{"formula": "orthorhombic Hg3IrCa6", "sg": "Immm", "xc": "r²SCAN", "cell volume [Å³]": 1134, "number of formula units Z": 4}
{"formula": "cubic CoSrNaH6", "sg": "F-43m", "xc": "r²SCAN", "cell volume (36 atoms) [Å³]": 378.0}
{"formula": "tetragonal Hg2AgAsCl2", "sg": "I-42d", "xc": "r²SCAN", "cell volume (24 atoms) [Å³]": 701.8}
{"formula": "hexagonal SiC", "sg": "P63/mmc", "xc": "GGA-PBEsol", "cell volume (4 atoms) [Å³]": 33.35}
{"formula": "orthorhombic GaInSe2", "sg": "I222", "xc": "GGA-PBEsol", "cell volume [Å³]": 390.9, "number of formula units Z": 4}
{"formula": "rhombohedral Ti5C3Se2", "sg": "R-3m", "xc": "r²SCAN", "cell volume (hexagonal axes) [Å³]": 381.9, "number of formula units Z": 3}
{"formula": "hexagonal Al2Ni7Si2", "sg": "P-6m2", "xc": "GGA-PBE", "cell volume [Å³]": 131.4, "number of formula units Z": 1, "volume per atom [Å³]": 11.94}
{"formula": "orthorhombic MgSnCdO3", "sg": "Pmm2", "xc": "GGA-PBEsol", "cell volume (Z = 2) [Å³]": 204.3}
{"formula": "orthorhombic RhFe5Ti6", "sg": "Cmmm", "xc": "r²SCAN", "cell volume (Z = 2) [Å³]": 321.1}
{"formula": "monoclinic Hf7PdO16", "sg": "Cc", "xc": "r²SCAN", "cell volume [Å³]": 1074, "number of atoms in the cell": 96}
{"formula": "orthorhombic SnAg2Te2S", "sg": "Cmc21", "xc": "r²SCAN", "cell volume [Å³]": 724.1, "number of atoms in the cell": 24}
{"formula": "monoclinic Mo4Zr3HfSi4", "sg": "Pm", "xc": "SevenNet-l3i5 (machine-learned potential)", "cell volume [Å³]": 203.3, "number of formula units Z": 1}
{"formula": "tetragonal CdMgO2", "sg": "P4/mmm", "xc": "AM05", "cell volume [Å³]": 46.88, "number of atoms in the cell": 4}
{"formula": "RbIn2TlSe4", "sg": "P-6m2", "xc": "PET-MAD-S 1.6 (machine-learned potential)", "cell volume (Z = 1) [Å³]": 223.7}
{"formula": "hexagonal VTaN2", "sg": "P-6m2", "xc": "GGA-PBE", "cell volume [Å³]": 39.36, "number of atoms in the cell": 4, "volume per atom [Å³]": 9.840}
{"formula": "rhombohedral AlIn3Sc3N7", "sg": "R3m", "xc": "r²SCAN", "cell volume (hexagonal axes) [Å³]": 481.8, "number of atoms in the cell": 42, "volume per atom [Å³]": 11.47}